Calculations on ZnNS3 [C2/m, #12] with r²SCAN+D3(BJ) yield a cell volume V of 339.3 Å³ and a number of atoms in the cell of 20.
Calculations on NbMoCr2C2 (niobium molybdenum chromium carbide) [P4mm, #99] with DFT-PBEsol yield a cell volume V of 66.12 Å³, a number of atoms in the cell of 6 and a volume per atom of 11.02 Å³.
Calculations on K2PbSSe [P21/m, #11] with DFT-PBEsol yield a unit cell volume of 354.5 Å³ and a number of formula units Z of 2.
Calculations on CoSn8 intermetallic [P-62m, #189] with PET-OMat-S (machine-learned potential) yield a conventional cell volume (Z = 1) of 233.1 Å³.
With DFT (LDA), we obtain for alpha-germanium(II) telluride [R3m, #160] a unit cell volume (hexagonal axes, 6 atoms) of 156.2 Å³.
With WC, we obtain for zinc-blende boron antimonide a volume of the conventional unit cell of 142.8 Å³ and a number of atoms in the cell of 8.
With r²SCAN+D3(BJ), we obtain for NbGe2 [Pnma] a unit cell volume (Z = 4) of 201.1 Å³ and a volume per atom of 16.76 Å³.
With DFT-r2SCAN, we obtain for Cs2SnBiAs (cesium tin bismuth arsenide) [Pbam, #55] a unit cell volume (Z = 4) of 913.6 Å³.